{"formula": "La2Ni2Ga", "sg": "Immm, #71", "xc": "r2SCAN", "average atomic basin volume of lanthanum from Bader analysis [Å³]": 22.6, "average atomic basin volume of nickel from Bader analysis [Å³]": 18.0, "average atomic basin volume of gallium from Bader analysis [Å³]": 21.2}
{"formula": "CaScAu4Al2", "sg": "R-3m, #166", "case": "neutral missing gold atom (10-fold site), 32-atom cell, from the pure elements", "xc": "r2SCAN+SOC", "remark": "doubtful: it includes the strain energy of another functional's geometry", "formation energy [eV]": 0.71}
{"formula": "RbNpIrO6", "sg": "Imma, #74", "xc": "r2SCAN", "energy above the convex hull [meV/atom]": 58, "crystal binding energy relative to isolated atoms [eV atom⁻¹]": 5.27, "crystal density [g/cm³]": 6.92, "ΔEf with SOC [eV atom⁻¹]": -2.070}
{"formula": "Cs2ZnGeCl6", "sg": "Fm-3m, #225", "xc": "r2SCAN+rVV10", "shortest Zn–Cl bond length [Å]": 2.47, "shortest Ge–Cl bond length [Å]": 2.64, "shortest Cs–Cl bond length [Å]": 3.61}
{"formula": "ferroelectric orthorhombic HfO2", "case": "missing oxygen atom, site 4a at 0.13 0.43 0.36", "xc": "HSE06", "E(+2/+1) - E_VBM [eV]": 3.72, "E_CBM - E(+2/+1) [eV]": 2.37, "E(+1/0) - E_VBM [eV]": 4.15, "E_CBM - E(+1/0) [eV]": 1.93}
{"formula": "ordered Ga0.5Al0.5P0.5As0.5", "sg": "Pmm2, #25", "case": "at 6 GPa", "xc": "SevenNet-0 (machine-learned potential)", "mean atomic volume [Å³/atom]": 20.6}
{"formula": "In8Bi", "sg": "I4/mmm", "xc": "r2SCAN", "optical dielectric constant (real part, 633 nm)": -37, "imaginary part of the dielectric constant at a wavelength of 633 nm": 21}
{"formula": "ordered Ga0.5Al0.5BAs2", "sg": "Amm2, #38", "xc": "HSE06", "computed bandgap [eV]": 1.36}